Q: What does r²SCAN give for Sr₂PdGa₇ intermetallic (space group P-4m2, No. 115)?
A: The unit cell volume is 205.3 Å³ and the number of formula units Z is 1.

Q: What does revTPSS give for hcp thulium (space group P6₃/mmc, No. 194)?
A: The unit cell volume (2 atoms) is 58.30 Å³ and the volume per atom is 29.15 Å³.

Q: What does GGA-PBEsol give for Ta2Ti (space group I4/mmm)?
A: The unit cell volume is 103.5 Å³ and the number of atoms in the cell is 6.

Q: What does r²SCAN give for magnesium rhodium germanide (MgRhGe) (space group Pnma, No. 62)?
A: The unit cell volume is 194.9 Å³ and the number of formula units Z is 4.

Task: estimate the r2SCAN+rVV10 result for thallium copper hafnium selenide (TlCuHfSe₃) (space group Cmcm, No. 63).
Answer: unit cell volume 557.3 Å³ and number of formula units Z 4

Q: What does r²SCAN give for Gd3ReO7 (space group Cmcm)?
A: The unit cell volume is 581.7 Å³, the number of atoms in the cell is 44 and the volume per atom is 13.22 Å³.

Task: estimate the r²SCAN result for hafnium iron silicide (HfFe₆Si₆) (space group Immm, No. 71).
Answer: unit cell volume 324.0 Å³ and number of atoms in the cell 26

Task: estimate the rev-vdW-DF2 result for protactinium carbide (Pa₃C) (space group Immm, No. 71).
Answer: unit cell volume (8 atoms) 167.0 Å³

Task: estimate the GGA-PBEsol result for bismuth manganese trioxide (space group R3, No. 146) (remark: not the ground state).
Answer: unit cell volume (hexagonal axes) 356.8 Å³ and number of formula units Z 6

Q: What does GGA-PBEsol give for TaNbMoP3 (space group R3)?
A: The unit cell volume (hexagonal axes) is 270.9 Å³, the number of atoms in the cell is 18 and the volume per atom is 15.05 Å³.

Task: estimate the GGA-PBEsol result for Hf₅ScRu₄Ga₂ intermetallic (space group I4/mmm, No. 139).
Answer: unit cell volume 405.1 Å³ and number of formula units Z 2

Task: estimate the r²SCAN result for calcium bismuth chromium oxide (CaBiCr₂O₈) (space group I-4m2, No. 119).
Answer: unit cell volume 332.4 Å³, number of formula units Z 2 and volume per atom 13.85 Å³

Q: What does GGA-PBEsol give for orthorhombic NiGe (space group Pnma)?
A: The unit cell volume (Z = 4) is 104.7 Å³.

Task: estimate the r2SCAN+rVV10 result for lithium tin arsenide (LiSn₂As₂) (space group R-3m, No. 166).
Answer: unit cell volume (hexagonal axes) 349.1 Å³ and number of atoms in the cell 15

Task: estimate the r2SCAN+rVV10 result for Bi₂LaO₄Br (space group P4/mmm, No. 123).
Answer: unit cell volume (Z = 1) 145.6 Å³ and volume per atom 18.20 Å³

Q: What does r²SCAN give for Cu₂SnAg intermetallic (space group P-6m2, No. 187)?
A: The unit cell volume (Z = 1) is 71.24 Å³.

Task: estimate the LDA result for MgSc intermetallic (space group R-3m, No. 166).
Answer: unit cell volume (hexagonal axes) 130.0 Å³ and number of formula units Z 3

Task: estimate the HSE result for VCu₃S₃Te (space group R3m, No. 160).
Answer: unit cell volume (hexagonal axes) 519.7 Å³, number of atoms in the cell 24 and volume per atom 21.66 Å³

Q: What does r²SCAN give for Mg3SeO6 (space group R3)?
A: The unit cell volume (hexagonal axes, 30 atoms) is 295.5 Å³.

Q: What does r²SCAN give for InSiS₃ (space group R-3, No. 148)?
A: The unit cell volume (hexagonal axes, 30 atoms) is 684.0 Å³.

Q: What does GGA-PBEsol give for Ru₂Pt intermetallic (space group P6₃/mmc, No. 194)?
A: The unit cell volume (6 atoms) is 83.61 Å³ and the volume per atom is 13.93 Å³.

Q: What does r2SCAN+rVV10 give for thallium indium aluminum selenide (Tl₂InAlSe₄) (space group C2, No. 5)?
A: The unit cell volume is 468.6 Å³, the number of formula units Z is 2 and the volume per atom is 29.29 Å³.

Q: What does GGA-PBEsol give for NbCr7 (space group I4/mmm)?
A: The unit cell volume (Z = 2) is 191.3 Å³ and the volume per atom is 11.96 Å³.

Task: estimate the GGA-PBEsol result for Ga3AlP4 (space group P-4m2).
Answer: unit cell volume (8 atoms) 161.5 Å³